DFT results

MgTaAu2 [Pmmm, orthorhombic] by PBEsol (remark: without LO-TO splitting) → highest phonon wavenumber at q = 0 (without LO–TO splitting) 241 cm⁻¹
BaHoAgSe2S [Cmcm] by r2SCAN+rVV10 (remark: 4f levels left out) → energy above hull (E_hull) 0.0 meV/atom, mass per unit volume 6.56 g/cm^3
Ti4Sn2CO [P-3m1] by r2SCAN → principal EFG component Vzz at the Sn site -27.6 ×10²¹ V/m², Sn-site field-gradient asymmetry parameter 0.00, principal EFG component Vzz at the C site 0.15 ×10²¹ V/m², C-site field-gradient asymmetry parameter 0.00, principal EFG component Vzz at the O site -1.90 ×10²¹ V/m², O-site field-gradient asymmetry parameter 0.00
ErCr4Al8 [I4/mmm, tetragonal] by r2SCAN → distance between nearest chromium atoms 2.59 Å, shortest Cr–Al bond length 2.60 Å, distance between nearest aluminum atoms 2.73 Å, shortest Er–Al bond length 3.13 Å
HgNi [Pm-3m, cubic] by r2SCAN → lattice constant a 3.110 Å, mass per unit volume 14.31 g/cm^3, mean distance to the closest neighbouring atom 2.694 Å, min. Hg–1NN distance 2.694 Å, longest Hg–X distance (X = first-shell neighbor) 2.694 Å [experiment: HgNi (AuCu (L1_0) type, P4/mmm): density 15.4 g/cm³ (X-ray density, X-ray diffraction)]
BaSi7N10 [Pc, monoclinic], Si vacancy, lattice site 2a (0.42 0.03 0.34), growth environment most favourable for its incorporation by r2SCAN with HSE06 band edges (remark: further charges may be stable) → formation energy in the +4 charge state with the Fermi level at the valence band maximum 3.54 eV, formation energy in the +3 charge state with the Fermi level at the valence band maximum 3.67 eV, formation energy in the +2 charge state with the Fermi level at the valence band maximum 4.23 eV, formation energy in the +1 charge state with the Fermi level at the valence band maximum 6.04 eV, formation energy in the 0 charge state with the Fermi level at the valence band maximum 8.09 eV, formation energy in the -1 charge state with the Fermi level at the valence band maximum 10.20 eV
Rb2MnFeC6N6 [Fm-3m, cubic] by optB86b-vdW+SOC → density of states N(E) averaged over approximately EF ± 0.4 eV 0.267 states/eV per atom, maximum spin magnetic moment on a single atom 0.871 μ_B, maximum absolute local orbital moment 0.070 μ_B
CaAu7In2Si2 [C2/m] by r2SCAN → average Bader charge of Ca 1.51 e, average Bader charge of Au -0.73 e, average Bader charge of In 0.75 e, average Bader charge of Si 1.03 e